First-principles data

[r²SCAN] NbCaSbO6 (space group P-31c, trigonal): 4d orbital population per Nb atom (occupied states) = 2.5, DOS-weighted average of E − E_VBM over occupied Nb 4d states = -3.18 eV, 5s orbital population per Sb atom (occupied states) = 0.7, DOS-weighted average of E − E_VBM over occupied Sb 5s states = -7.14 eV, 5p orbital population per Sb atom (occupied states) = 1.0, DOS-weighted average of E − E_VBM over occupied Sb 5p states = -4.11 eV
[r2SCAN+U] LiTlUBr6 (lithium thallium uranium bromide) (space group P-31c, trigonal): 4p orbital population per Br atom (occupied states) = 5.3, DOS-weighted average of E − E_VBM over occupied Br 4p states = -1.99 eV
[r²SCAN] Ti-Rh-Ga compound TiRh4Ga3 (space group P4/mmm, tetragonal): 4p orbital population per Ga atom (occupied states) = 2.2, occupied Ga 4p band center relative to the Fermi level = -4.61 eV
[r²SCAN] Ni-Pt compound Ni5Pt (space group Cm, monoclinic): 3d orbital population per Ni atom (occupied states) = 8.8, occupied Ni 3d band center relative to the Fermi level = -2.20 eV, 5d orbital population per Pt atom (occupied states) = 9.0, occupied Pt 5d band center relative to the Fermi level = -4.14 eV
[r2SCAN+rVV10] CaC2S2O6F6 (space group R-3, rhombohedral): 2p orbital population per F atom (occupied states) = 5.3, DOS-weighted average of E − E_VBM over occupied F 2p states = -4.71 eV
[r²SCAN] KEuCr2O8 (potassium europium chromium oxide) (space group C2/m, monoclinic): 3p orbital population per K atom (occupied states) = 6.0, DOS-weighted average of E − E_VBM over occupied K 3p states = -10.99 eV, 5d orbital population per Eu atom (occupied states) = 1.1, DOS-weighted average of E − E_VBM over occupied Eu 5d states = -2.96 eV, 4f orbital population per Eu atom (occupied states) = 6.2, DOS-weighted average of E − E_VBM over occupied Eu 4f states = -0.78 eV
[r²SCAN] CsRbGa2H8 (space group R-3m): 5p orbital population per Cs atom (occupied states) = 6.0, DOS-weighted average of E − E_VBM over occupied Cs 5p states = -6.33 eV, 4p orbital population per Rb atom (occupied states) = 6.0, DOS-weighted average of E − E_VBM over occupied Rb 4p states = -9.08 eV, 4s orbital population per Ga atom (occupied states) = 0.9, DOS-weighted average of E − E_VBM over occupied Ga 4s states = -5.05 eV
[r²SCAN] CrFeAs (chromium iron arsenide) (space group F-43m, cubic): 3d orbital population per Cr atom (occupied states) = 5.0, occupied Cr 3d band center relative to the Fermi level = -2.47 eV, 3d orbital population per Fe atom (occupied states) = 6.8, occupied Fe 3d band center relative to the Fermi level = -3.09 eV, 4s orbital population per As atom (occupied states) = 1.6, occupied As 4s band center relative to the Fermi level = -12.10 eV
[r²SCAN] Hf-Co-Ni compound Hf2Co3Ni (space group R-3m, rhombohedral): 5d orbital population per Hf atom (occupied states) = 3.2, occupied Hf 5d band center relative to the Fermi level = -2.83 eV, 3d orbital population per Co atom (occupied states) = 7.8, occupied Co 3d band center relative to the Fermi level = -2.70 eV, 3d orbital population per Ni atom (occupied states) = 8.8, occupied Ni 3d band center relative to the Fermi level = -2.37 eV
[r2SCAN+rVV10] Ga2SbOCl7 (space group P2_1/m, monoclinic): 5p orbital population per Sb atom (occupied states) = 1.6, DOS-weighted average of E − E_VBM over occupied Sb 5p states = -2.89 eV, 2p orbital population per O atom (occupied states) = 4.9, DOS-weighted average of E − E_VBM over occupied O 2p states = -3.13 eV, 3p orbital population per Cl atom (occupied states) = 5.3, DOS-weighted average of E − E_VBM over occupied Cl 3p states = -1.46 eV
[r2SCAN+rVV10] BaSrRh2Ge2 (barium strontium rhodium germanide) (space group P4mm, tetragonal): 4p orbital population per Ge atom (occupied states) = 3.2, occupied Ge 4p band center relative to the Fermi level = -2.96 eV
[r²SCAN] HfAu6Zn (space group C2/m): 5d orbital population per Hf atom (occupied states) = 3.2, occupied Hf 5d band center relative to the Fermi level = -3.44 eV, 5d orbital population per Au atom (occupied states) = 9.7, occupied Au 5d band center relative to the Fermi level = -4.94 eV, 3d orbital population per Zn atom (occupied states) = 10, occupied Zn 3d band center relative to the Fermi level = -7.67 eV
[r2SCAN+rVV10] K2OsO2Br4 (space group I4/mmm): 4p orbital population per Br atom (occupied states) = 5.4, DOS-weighted average of E − E_VBM over occupied Br 4p states = -1.94 eV
[r2SCAN+rVV10] C16H16Cl2N4O6 (space group P-1, triclinic): 2p orbital population per C atom (occupied states) = 2.5, DOS-weighted average of E − E_VBM over occupied C 2p states = -5.08 eV, 1s orbital population per H atom (occupied states) = 0.5, DOS-weighted average of E − E_VBM over occupied H 1s states = -6.18 eV, 2p orbital population per O atom (occupied states) = 4.8, DOS-weighted average of E − E_VBM over occupied O 2p states = -3.66 eV
[r²SCAN] MnRh4 (space group I4/m): 3d orbital population per Mn atom (occupied states) = 5.5, occupied Mn 3d band center relative to the Fermi level = -2.93 eV, 4d orbital population per Rh atom (occupied states) = 8.2, occupied Rh 4d band center relative to the Fermi level = -2.96 eV
[r²SCAN] Zr5Sn3S (zirconium tin sulfide) (space group P6_3/mcm, hexagonal): 3p orbital population per S atom (occupied states) = 4.5, occupied S 3p band center relative to the Fermi level = -5.68 eV